First-principles data

ordered AlSb₀.₁₂₅As₀.₈₇₅ [F-43m, No. 216], Be_Al defect by derived from HSE06 and from a hydrogen-like model (on r2SCAN's band mass) → energy separation between the dopant's acceptor level and the closer band edge 0.08 eV
Ruddlesden-Popper Sr2SnO4 [I4/mmm], Na on Sr's site by derived from HSE06, and from the study of a defect (r2SCAN, against HSE06's band edges, with one trapped carrier's self-interaction removed) → energy separation between the dopant's acceptor level and the closer band edge 1.13 eV